In2PAs (space group R-3m) / PET-OMat-S+D3(BJ) (machine-learned potential) / volume of the conventional unit cell (hexagonal axes) 656.7 Å³ / number of formula units Z 6 / volume per atom 27.36 Å³
La3Ag2NiGa2Sn (space group Cm) / r²SCAN+rVV10 / unit cell volume 822.4 Å³ / number of atoms in the cell 36
Cd3Hg4SSe6 (space group Cm) / PET-MAD-S 1.6 (machine-learned potential) / unit-cell volume (28 atoms) 807.8 Å³
C9H19Br2N3O5Pt (space group P-1) / r²SCAN+rVV10 / unit cell volume (Z = 2) 762.1 Å³ / volume per atom 9.770 Å³
inverse Heusler Fe2CoGa / OFR2 / cell volume V 181.1 Å³ / number of atoms in the cell 16
Ca3Cu8Sn4 (space group P63mc) / DFT-r2SCAN / volume of the unit cell (30 atoms) 549.6 Å³
alpha-Zr (space group P63/mmc) / DFT-PBEsol / unit-cell volume (2 atoms) 44.77 Å³
TaWN2 (space group Imm2) / BEEF-vdW / unit-cell volume 170.9 Å³ / number of atoms in the cell 16
Sr2ZnAs2 (space group Cmc21) / DFT-HSE06 / unit-cell volume (Z = 4) 547.6 Å³ / volume per atom 27.38 Å³
Ta5Rh4Pt (space group P4/mmm) / DFT-r2SCAN / unit-cell volume 157.2 Å³ / number of formula units Z 1
Zr5MoN6 (space group P-3m1) / r²SCAN+rVV10 / conventional cell volume (12 atoms) 139.7 Å³ / volume per atom 11.64 Å³
Nb3Ir (space group Pm-3n) / DFT-r2SCAN / cell volume V (Z = 2) 136.3 Å³ / volume per atom 17.04 Å³
WGeSi (space group I4mm) / PET-OMat-S (machine-learned potential) / volume of the conventional unit cell 87.18 Å³ / number of formula units Z 2
K2TeO4 (space group I4/mmm) / DFT-r2SCAN / unit cell volume 208.4 Å³ / number of atoms in the cell 14
RuNi5Si6 (space group Pmm2) / WC / cell volume V (Z = 1) 140.0 Å³ / volume per atom 11.67 Å³
Ruddlesden-Popper SrLa2Al2O7 / DFT-r2SCAN / unit-cell volume (24 atoms) 289.7 Å³
Pb2HfTiO6 (space group P4/mmm) / DFT-PBE / cell volume (10 atoms) 134.0 Å³
Ga3Al2PAs4 (space group Cm) / DFT-PBEsol / cell volume 444.1 Å³ / number of formula units Z 2 / volume per atom 22.21 Å³
PbSi4C4Sn (space group Cm) / DFT-PBEsol / unit-cell volume 272.8 Å³ / number of formula units Z 2
PdPtAs4 (space group P21/c) / DFT-PBEsol / unit-cell volume 214.3 Å³ / number of atoms in the cell 12 / volume per atom 17.86 Å³
Mg4HgZnTe6 (space group P3m1) / DFT-r2SCAN (remark: doubtful: two programs disagree under PBEsol) / conventional cell volume (12 atoms) 398.7 Å³
In3GaBi4 (space group I-42m) / DFT-PBEsol / volume of the conventional unit cell 454.2 Å³ / number of atoms in the cell 16
NbW8 (space group I4/mmm) / DFT-PBEsol / unit-cell volume 285.4 Å³ / number of formula units Z 2 / volume per atom 15.86 Å³
Co3PtSi4 (space group R3) / MACE-MPA-0 (machine-learned potential) / unit cell volume (hexagonal axes) 280.9 Å³ / number of formula units Z 3